- LaLuCu2O2Se2 (space group P4mm): PBEsol lowest optical phonon at the zone centre (negative if imaginary) 54.52 cm⁻¹
- trigonal Ba3HfZr2O9 (space group P-3m1, No. 164), under +1.12% shear between [0001] and [11-20]: GW (G₀W₀@r2SCAN) theoretical band gap 4.89 eV
- trigonal PbCdSnS3 (space group P3m1, No. 156): LDA electron effective mass 0.24 m_e
- tetragonal La2MgCu2 (space group P4/mbm, No. 127): r2SCAN states at the Fermi level per eV per atom of its element (La 5d) 1.44, states at the Fermi level per eV per atom of its element (La 4f) 0.15, states at the Fermi level per eV per atom of its element (Cu 3d) 0.068
- Fe0.5Mn0.5Si (space group P213), random alloy: r2SCAN mixing energy 1.1 meV/atom, interaction parameter 0.008 eV per shared site, net spin moment 0.77 μB/atom, density 6.10 g/cm³, volume above Vegard's law -0.3 %
- cubic Ce3Cu3Sb4 (space group I-43d, No. 220), at a temperature of 300 K: r2SCAN median free path (heat carriers) 29 nm, median speed (heat carriers) 2.3 km/s, median lifetime (heat carriers) 11 ps
- rhombohedral KLaTe2(11-20)/cubic Si(100) heterojunction: r2SCAN+rVV10 with HSE06 band edges valence offset (film less substrate) -1.19 eV, conduction offset (film less substrate) -0.347 eV
- monoclinic Ag2CdSiTe2Se2 (space group C2, No. 5), substitutional F on the Se site: DD-RSH-CAM transition level above valence band (+1/0) 1.58 eV, transition level below conduction band (+1/0) 0.01 eV